Simulation summary

| compound | symmetry | theory | result |
|---|---|---|---|
| NbHfZrN3 | P3m1 | PBEsol+DMFT | largest local d moment surviving at long times in the paramagnet 0.115 μB; max. instantaneous d moment 1.606 μB; quasiparticle mass renormalisation 1.055 |
| Ta3La2Rb3O12 | Ia-3d | HSE06 | computed band-gap energy 6.0 eV |